DFT results

Crystal; Space group; Method; Result
EuPdSb; Pnma; r2SCAN meta-GGA; "field gradient Vzz (Eu) -2.00 ×10²¹ V/m²; field gradient's asymmetry (Eu) 0.91; quadrupole coupling size (Eu) 43.6 MHz; highest NQR line (Eu) 11.7 MHz; field gradient Vzz (Pd) 3.71 ×10²¹ V/m²; field gradient's asymmetry (Pd) 0.40"
ferroelectric KDP (KDP); -; r2SCAN meta-GGA; "field gradient Vzz (K) -1.02 ×10²¹ V/m²; field gradient's asymmetry (K) 0.84; quadrupole coupling size (K) 1.48 MHz; highest NQR line (K) 0.823 MHz; field gradient Vzz (H) 1.88 ×10²¹ V/m²; field gradient's asymmetry (H) 0.13"
Rb5TaS4F2; Amm2, #38; r2SCAN+rVV10; "field gradient Vzz (Ta) 4.86 ×10²¹ V/m²; field gradient's asymmetry (Ta) 0.84; quadrupole coupling size (Ta) 373 MHz; highest NQR line (Ta) 73.7 MHz; field gradient Vzz (F) -0.38 ×10²¹ V/m²; field gradient's asymmetry (F) 0.83"
K3RaI4; P63/mmc, #194; r2SCAN+rVV10; "field gradient Vzz (Ra) 4.57 ×10²¹ V/m²; field gradient's asymmetry (Ra) 0.00"
cadmium titanate; Pmc21, #26; r2SCAN meta-GGA; "field gradient Vzz (Ti) 0.81 ×10²¹ V/m²; field gradient's asymmetry (Ti) 0.47; quadrupole coupling size (Ti) 4.86 MHz; highest NQR line (Ti) 1.02 MHz"
Cu3Au2Si; Cm, #8; r2SCAN meta-GGA; field gradient Vzz (Si) -2.66 ×10²¹ V/m²
MgFe2O5; Cmcm, #63; r2SCAN+U; "field gradient Vzz (Mg) -0.77 ×10²¹ V/m²; field gradient's asymmetry (Mg) 0.32; quadrupole coupling size (Mg) 3.71 MHz; highest NQR line (Mg) 1.09 MHz; field gradient Vzz (Fe) 1.67 ×10²¹ V/m²; field gradient's asymmetry (Fe) 0.75"
Y2Ga3Al3; R-3m, #166; r2SCAN meta-GGA; "field gradient Vzz (Ga) 6.69 ×10²¹ V/m²; field gradient's asymmetry (Ga) 0.28; quadrupole coupling size (Ga) 27.7 MHz; highest NQR line (Ga) 14.0 MHz; field gradient Vzz (Al) 0.94 ×10²¹ V/m²; field gradient's asymmetry (Al) 0.51"
CrRh2Cu; P4/mmm, #123; r2SCAN meta-GGA; "field gradient Vzz (Cr) -1.62 ×10²¹ V/m²; field gradient's asymmetry (Cr) 0.00; quadrupole coupling size (Cr) 5.89 MHz; highest NQR line (Cr) 2.95 MHz; field gradient Vzz (Rh) 3.65 ×10²¹ V/m²; field gradient's asymmetry (Rh) 0.00"
GaNbS2; P-6m2; r2SCAN meta-GGA; "field gradient Vzz (Ga) -1.85 ×10²¹ V/m²; field gradient's asymmetry (Ga) 0.00; quadrupole coupling size (Ga) 7.66 MHz; highest NQR line (Ga) 3.83 MHz; field gradient Vzz (Nb) -4.64 ×10²¹ V/m²; field gradient's asymmetry (Nb) 0.00"
SrPt5P2; Immm, #71; r2SCAN meta-GGA; "field gradient Vzz (Sr) 4.14 ×10²¹ V/m²; field gradient's asymmetry (Sr) 0.16; quadrupole coupling size (Sr) 30.5 MHz; highest NQR line (Sr) 5.08 MHz; field gradient Vzz (P) 5.91 ×10²¹ V/m²; field gradient's asymmetry (P) 0.29"
BiIBr4; C2/c, #15; r2SCAN+rVV10; "field gradient Vzz (Bi) 7.61 ×10²¹ V/m²; field gradient's asymmetry (Bi) 0.05; quadrupole coupling size (Bi) 77.6 MHz; highest NQR line (Bi) 12.9 MHz; field gradient Vzz (I) 171 ×10²¹ V/m²; field gradient's asymmetry (I) 0.01"
Mg4Cu2In3; C2/m, #12; r2SCAN meta-GGA; "field gradient Vzz (Cu) -0.93 ×10²¹ V/m²; field gradient's asymmetry (Cu) 0.63; quadrupole coupling size (Cu) 4.94 MHz; highest NQR line (Cu) 2.63 MHz"
Tl3Mn2ScSe6; C2/m, #12; r2SCAN meta-GGA; "field gradient Vzz (Mn) 0.44 ×10²¹ V/m²; field gradient's asymmetry (Mn) 0.41; quadrupole coupling size (Mn) 3.48 MHz; highest NQR line (Mn) 1.01 MHz; field gradient Vzz (Sc) 0.72 ×10²¹ V/m²; field gradient's asymmetry (Sc) 0.74"
Zr2PdAu3Al2; P3m1, #156; r2SCAN meta-GGA; "field gradient Vzz (Pd) 2.92 ×10²¹ V/m²; field gradient's asymmetry (Pd) 0.00; quadrupole coupling size (Pd) 46.6 MHz; highest NQR line (Pd) 14.0 MHz"
Y3Sc2Mg3; Immm, #71; r2SCAN meta-GGA; "field gradient Vzz (Sc) -0.78 ×10²¹ V/m²; field gradient's asymmetry (Sc) 0.98; quadrupole coupling size (Sc) 4.17 MHz; highest NQR line (Sc) 0.800 MHz"